Computed values

| Compound | Space group | System | Functional | ΔM_tot [μ_B] |
|---|---|---|---|---|
| GeO8Zr3 | #121 | neutral V_Ge, Ge-rich conditions | r2SCAN meta-GGA | 0.0 |